{"compound": "ZrPd2Cu", "space_group": "Pmmn", "method": "DFT (r2SCAN)", "net magnetization [Bohr magnetons per atom]": 0.00}